Calculations on Cu₂Zr₂O₅ [P1̄] with DFT (r2SCAN) yield a calculated energy band gap of 0.00 eV.